Calculated properties

ScHfRh2 [P4/mmm] by DFT-r2SCAN → absorption of a small sphere in water (400 to 700 nm) 19 μm²/μm³, absorption of a small sphere in water (700 to 1350 nm) 8.5 μm²/μm³
Nb4GaC2 [No. 63] by DFT-r2SCAN → absorption of a small sphere in water (400 to 700 nm) 13 μm²/μm³, absorption of a small sphere in water (700 to 1350 nm) 4.5 μm²/μm³
TaFeIr2 [P4/mmm] by DFT-r2SCAN → absorption of a small sphere in water (400 to 700 nm) 7.0 μm²/μm³, absorption of a small sphere in water (700 to 1350 nm) 4.1 μm²/μm³
MgNiZn [No. 74] by DFT-r2SCAN → absorption of a small sphere in water (400 to 700 nm) 15 μm²/μm³, absorption of a small sphere in water (700 to 1350 nm) 5.7 μm²/μm³
1T-tantalum carbosulfide by r2SCAN+rVV10 → absorption of a small sphere in water (400 to 700 nm) 13 μm²/μm³, absorption of a small sphere in water (700 to 1350 nm) 12 μm²/μm³
ScPt2In7 [No. 139] by DFT-r2SCAN → absorption of a small sphere in water (400 to 700 nm) 13 μm²/μm³, absorption of a small sphere in water (700 to 1350 nm) 4.8 μm²/μm³
SrCa2PdPt6B2 [No. 166] by DFT-r2SCAN → absorption of a small sphere in water (400 to 700 nm) 20 μm²/μm³, absorption of a small sphere in water (700 to 1350 nm) 3.8 μm²/μm³
Ta5W6Mo [No. 71] by DFT-r2SCAN → absorption of a small sphere in water (400 to 700 nm) 13 μm²/μm³, absorption of a small sphere in water (700 to 1350 nm) 4.4 μm²/μm³
neptunium antimonide [No. 123] by r2SCAN+rVV10 → absorption of a small sphere in water (400 to 700 nm) 14 μm²/μm³, absorption of a small sphere in water (700 to 1350 nm) 6.5 μm²/μm³
LaMgNi2Zn2 [No. 164] by DFT-r2SCAN → absorption of a small sphere in water (400 to 700 nm) 20 μm²/μm³, absorption of a small sphere in water (700 to 1350 nm) 4.5 μm²/μm³
Ti2Ta6W [P-3m1] by DFT-r2SCAN → absorption of a small sphere in water (400 to 700 nm) 17 μm²/μm³, absorption of a small sphere in water (700 to 1350 nm) 4.0 μm²/μm³
ScNbB4 [Immm] by DFT-r2SCAN → absorption of a small sphere in water (400 to 700 nm) 16 μm²/μm³, absorption of a small sphere in water (700 to 1350 nm) 4.9 μm²/μm³
Cu2Ag5 [No. 139] by DFT-r2SCAN → absorption of a small sphere in water (400 to 700 nm) 38 μm²/μm³, absorption of a small sphere in water (700 to 1350 nm) 0.46 μm²/μm³
La3Cu2S6 [I4/mmm] by DFT-r2SCAN → absorption of a small sphere in water (400 to 700 nm) 4.7 μm²/μm³, absorption of a small sphere in water (700 to 1350 nm) 9.0 μm²/μm³
Ba2In4Ga3Bi [P-4m2] by DFT-r2SCAN → absorption of a small sphere in water (400 to 700 nm) 13 μm²/μm³, absorption of a small sphere in water (700 to 1350 nm) 4.2 μm²/μm³
TaNb2W2 [Cmcm] by DFT-r2SCAN → absorption of a small sphere in water (400 to 700 nm) 12 μm²/μm³, absorption of a small sphere in water (700 to 1350 nm) 4.7 μm²/μm³
Ru3IrO8 [Immm] by DFT-r2SCAN → absorption of a small sphere in water (400 to 700 nm) 20 μm²/μm³, absorption of a small sphere in water (700 to 1350 nm) 9.1 μm²/μm³
Pd3Au8 [C2/m] by DFT-r2SCAN → absorption of a small sphere in water (400 to 700 nm) 21 μm²/μm³, absorption of a small sphere in water (700 to 1350 nm) 5.4 μm²/μm³
Zr8C4N3 [No. 12] by DFT-r2SCAN → absorption of a small sphere in water (400 to 700 nm) 20 μm²/μm³, absorption of a small sphere in water (700 to 1350 nm) 7.2 μm²/μm³
Zr2NbSn [No. 123] by DFT-r2SCAN → absorption of a small sphere in water (400 to 700 nm) 11 μm²/μm³, absorption of a small sphere in water (700 to 1350 nm) 4.7 μm²/μm³
V4Ir2CN [No. 164] by DFT-r2SCAN → absorption of a small sphere in water (400 to 700 nm) 9.5 μm²/μm³, absorption of a small sphere in water (700 to 1350 nm) 3.1 μm²/μm³
La2PdGe [No. 38] by DFT-r2SCAN → absorption of a small sphere in water (400 to 700 nm) 18 μm²/μm³, absorption of a small sphere in water (700 to 1350 nm) 5.6 μm²/μm³
Sr5Au5Zn2 [No. 12] by DFT-r2SCAN → absorption of a small sphere in water (400 to 700 nm) 33 μm²/μm³, absorption of a small sphere in water (700 to 1350 nm) 6.5 μm²/μm³
SrPd4Ag [No. 216] by DFT-r2SCAN → absorption of a small sphere in water (400 to 700 nm) 23 μm²/μm³, absorption of a small sphere in water (700 to 1350 nm) 6.0 μm²/μm³
SrZnIn [No. 187] by DFT-r2SCAN → absorption of a small sphere in water (400 to 700 nm) 29 μm²/μm³, absorption of a small sphere in water (700 to 1350 nm) 4.7 μm²/μm³
La4YAu5 [P4/mmm] by DFT-r2SCAN → absorption of a small sphere in water (400 to 700 nm) 33 μm²/μm³, absorption of a small sphere in water (700 to 1350 nm) 6.9 μm²/μm³
La2Pt4ZnSi3 [P-4m2] by DFT-r2SCAN → absorption of a small sphere in water (400 to 700 nm) 21 μm²/μm³, absorption of a small sphere in water (700 to 1350 nm) 7.1 μm²/μm³
Y2CuSi3 [No. 191] by DFT-r2SCAN → absorption of a small sphere in water (400 to 700 nm) 16 μm²/μm³, absorption of a small sphere in water (700 to 1350 nm) 4.3 μm²/μm³
Tl2RhF8 [No. 12] by DFT-r2SCAN → absorption of a small sphere in water (400 to 700 nm) 15 μm²/μm³, absorption of a small sphere in water (700 to 1350 nm) 10 μm²/μm³
Sn5Te6 [C2/m] by r2SCAN+rVV10 → absorption of a small sphere in water (400 to 700 nm) 11 μm²/μm³, absorption of a small sphere in water (700 to 1350 nm) 2.8 μm²/μm³
Ti4RuIr3 [No. 69] by DFT-r2SCAN → absorption of a small sphere in water (400 to 700 nm) 7.9 μm²/μm³, absorption of a small sphere in water (700 to 1350 nm) 5.1 μm²/μm³
LaCoC [No. 14] by DFT-r2SCAN → absorption of a small sphere in water (400 to 700 nm) 13 μm²/μm³, absorption of a small sphere in water (700 to 1350 nm) 3.2 μm²/μm³